| compound | symmetry | theory | remark | result |
|---|---|---|---|---|
| AlBNP | P3m1 | DFT (r2SCAN) | - | unit cell volume 45.80 Å³; number of formula units Z 1; volume per atom 11.45 Å³ |
| HfVS4 | P-4m2 | DFT (PBEsol) | - | unit cell volume 107.6 Å³; number of atoms in the cell 6 |
| SrPbO2 | R-3m | hybrid DFT (HSE06) | - | unit cell volume (hexagonal axes) 209.3 Å³; number of formula units Z 3 |
| NaAu | Fm-3m | PET-OMAD-S (machine-learned potential) | - | unit-cell volume 203.1 Å³; number of formula units Z 4 |
| Li3CeBi2 | C2/m | MACE-MPA-0 (machine-learned potential) | - | volume of the conventional unit cell 286.3 Å³; number of atoms in the cell 12 |
| NaFeGeO4 | P2_13 | PBE+U | - | unit cell volume (28 atoms) 472.6 Å³ |
| SrCaZn | P4/mmm | DFT (r2SCAN) | - | conventional cell volume 202.2 Å³; number of formula units Z 2; volume per atom 33.70 Å³ |
| Cs2Au2HfSe4 | C222 | DFT (r2SCAN) | - | cell volume V 560.3 Å³; number of formula units Z 2 |
| Er2SiO5 | P21/c | DFT (r2SCAN) | - | conventional cell volume (Z = 4) 388.5 Å³; volume per atom 12.14 Å³ |
| MnNi2 | P4/mmm | DFT (r2SCAN) | - | conventional cell volume (12 atoms) 136.7 Å³ |
| shandite-type Co3InSnS2 | - | DFT (r2SCAN) | - | unit-cell volume (hexagonal axes, 21 atoms) 323.2 Å³; volume per atom 15.39 Å³ |
| K2BeGeSe4 | I-42m | r2SCAN+rVV10 | - | conventional cell volume 390.1 Å³; number of atoms in the cell 16 |
| Zr5N4 | C2/m | DFT (r2SCAN) | - | unit cell volume 242.3 Å³; number of atoms in the cell 18 |
| BaPtInSn2 | Imm2 | r2SCAN+SOC | - | cell volume 270.4 Å³; number of formula units Z 2 |
| Pb2Mg2SeTe3 | P-4m2 | LAK | - | unit cell volume 312.5 Å³; number of atoms in the cell 8 |
| Sr16Ge15MoO48 | Fm-3m | r2SCANh | - | cell volume 3523 Å³; number of atoms in the cell 320 |
| HBiSe2O6 | Cmc21 | r2SCAN+D3(BJ) | - | cell volume 667.6 Å³; number of formula units Z 4; volume per atom 16.69 Å³ |
| Sr2RhP | R3m | r2SCAN+rVV10 | - | cell volume (hexagonal axes) 361.8 Å³; number of formula units Z 3 |
| alpha-quartz SiO2 | P3221 | DFT (r2SCAN) | doubtful | cell volume (Z = 3) 113.9 Å³; volume per atom 12.66 Å³ |
| divanadium pentoxide (V2O5) | I4/mmm | PET-MAD-S 1.6 (machine-learned potential) | - | unit cell volume (14 atoms) 212.8 Å³ |
| ullmannite (nickel antimonide sulfide) | - | DFT (PBE) | - | cell volume V (12 atoms) 211.3 Å³; volume per atom 17.61 Å³ |
| Mg3Cd3SeTe5 | P3m1 | PET-OMat-S (machine-learned potential) | - | cell volume V 409.8 Å³; number of formula units Z 1 |
| ZrNi2In3 | P6/mmm | DFT (LDA) | - | unit cell volume 104.6 Å³; number of atoms in the cell 6; volume per atom 17.43 Å³ |
| Mn3Co2Ni | P-3m1 | DFT (r2SCAN) | - | cell volume 70.74 Å³; number of atoms in the cell 6 |